First-principles data

Formula & Symmetry & Method & Result \\
\hline
Sc2CrMn3 & P6_3/mmc & DFT-r2SCAN & cell volume 207.7 Å³; number of atoms in the cell 12 \\
Li2TaSbO6 & R-3 & DFT-PBEsol & cell volume (hexagonal axes) 315.9 Å³; number of atoms in the cell 30; volume per atom 10.53 Å³ \\
La3AlS & Pm-3m & DFT-PBEsol & cell volume (Z = 1) 158.3 Å³ \\
Ga5P4Sb & R3m & DFT-HSE06 & cell volume (hexagonal axes) 659.0 Å³; number of atoms in the cell 30 \\
K4HgP2 & R-3m & SevenNet-l3i5 (machine-learned potential) & cell volume (hexagonal axes) 767.6 Å³; number of formula units Z 3; volume per atom 36.55 Å³ \\
Ba3GeS5 & Pnma & r2SCAN+rVV10 & cell volume 987.1 Å³; number of atoms in the cell 36; volume per atom 27.42 Å³ \\
MgB2O4 & P21/c & DFT-r2SCAN & cell volume (56 atoms) 444.6 Å³; volume per atom 7.940 Å³ \\
BiSbSe2Te & P2/m & DFT (LDA) & cell volume (10 atoms) 282.6 Å³ \\
CdScGaSe2Te2 & C2 & DFT-r2SCAN & cell volume 448.9 Å³; number of formula units Z 2 \\
YCu2As2 & P-3m1 & DFT-PBEsol & cell volume 90.24 Å³; number of atoms in the cell 5 \\
tetrahydroxydiborane & P2_1/c & DFT-r2SCAN & cell volume 357.2 Å³; number of formula units Z 4 \\
WMn2P12 & C2/c & DFT-r2SCAN & cell volume 867.0 Å³; number of formula units Z 4 \\
Cs8N2BrCl & F-43m & MACE-MPA-0 (machine-learned potential) & cell volume 3076 Å³; number of atoms in the cell 48 \\
Pb3Ti2O7 & Imm2 & DFT-r2SCAN & cell volume 350.4 Å³; number of atoms in the cell 24 \\
Be3Zn5S8 & P3m1 & DFT-r2SCAN & cell volume (Z = 1) 282.7 Å³ \\
Na2CdSnS4 & C2 & DFT-PBEsol & cell volume (16 atoms) 421.3 Å³ \\
Tl3PrS3 & R-3 & DFT-HSE06 & cell volume (hexagonal axes) 1372 Å³; number of atoms in the cell 42 \\
TaVN2 & P-6m2 & rVV10 & cell volume (4 atoms) 40.30 Å³; volume per atom 10.07 Å³ \\
SrGaH5 & F-43m & DFT (LDA) & cell volume (Z = 4) 273.2 Å³ \\
TlH8Te2 & C2/m & r2SCAN+rVV10 & cell volume 412.9 Å³; number of atoms in the cell 22 \\
Na3TeF & Pm-3m & DFT-HSE06 & cell volume 103.2 Å³; number of atoms in the cell 5; volume per atom 20.64 Å³ \\
Ga4AlN4As & Imm2 & DFT-r2SCAN & cell volume 259.8 Å³; number of formula units Z 2 \\
chalcopyrite copper indium ditelluride & - & DFT (LDA) & cell volume 469.0 Å³; number of formula units Z 4; volume per atom 29.31 Å³ \\
Hg2As2PBr & C2/c & r2SCAN+rVV10 & cell volume (Z = 4) 584.4 Å³ \\